HgF (I4/mmm) was studied in DFT-PBE, where its unit cell volume equals 165.4 Å³ and its number of atoms in the cell equals 8.

Within DFT-PBEsol, IrTaSi (F$\bar{4}$3m) is found to have a volume of the unit cell of 205.2 Å³, a number of formula units Z of 4 and a volume per atom of 17.10 Å³.

Within r2SCAN+U, Ni$_5$Ra$_5$F$_{29}$ (P1) is found to have a cell volume (Z = 1) of 560.8 Å³.

alunite (KAl$_3$S$_2$O$_{14}$H$_6$) was studied in DFT-r2SCAN, where its cell volume (hexagonal axes, Z = 3) equals 730.1 Å³.

Within r2SCAN+rVV10, AgBe2AlO4 (P-3m1) is found to have a cell volume (Z = 1) of 70.40 Å³.

RuTi$_4$Ge (P2$_1$/m) was studied in DFT-r2SCAN, where its unit-cell volume (Z = 10) equals 924.0 Å³.

Sn$_2$Al$_2$Ba (I4/mmm) was studied in DFT-HSE06 (remark: doubtful: it relaxed to a cell whose proportions differ from the given one's by over 8%), where its unit cell volume equals 280.4 Å³ and its number of formula units Z equals 2.

HgPb$_3$Se$_4$ (P4/mmm) was studied in BLYP, where its volume of the unit cell equals 250.0 Å³, its number of atoms in the cell equals 8 and its volume per atom equals 31.24 Å³.

Within DFT-r2SCAN, Cu4MnTe4 (I-42m) is found to have a unit cell volume (Z = 2) of 420.8 Å³.

Within r2SCAN+rVV10, distrontium germanide (Sr$_2$Ge) (Fm$\bar{3}$m) is found to have a volume of the conventional unit cell (12 atoms) of 441.1 Å³ and a volume per atom of 36.76 Å³.

Within DFT-r2SCAN, Co$_2$FeCr (P4/mmm) is found to have a unit cell volume of 45.64 Å³ and a number of atoms in the cell of 4.

Ag$_3$Au$_2$ (R$\bar{3}$m) was studied in DFT-PBEsol, where its unit cell volume (hexagonal axes) equals 251.0 Å³ and its number of formula units Z equals 3.

Within DFT-r2SCAN, ZnAg$_2$La (R$\bar{3}$m) is found to have a cell volume V (hexagonal axes) of 271.5 Å³, a number of formula units Z of 3 and a volume per atom of 22.62 Å³.

Within mBEEF, BiCdRbF$_6$ (P312) is found to have a volume of the conventional unit cell of 186.1 Å³ and a number of formula units Z of 1.

WVSe$_3$Te (C2/m) was studied in rev-vdW-DF2, where its volume of the conventional unit cell (24 atoms) equals 526.1 Å³ and its volume per atom equals 21.92 Å³.

Within DFT-PBEsol, monoclinic GaAlO$_3$ (C2/m) is found to have a unit cell volume of 202.0 Å³ and a number of formula units Z of 4.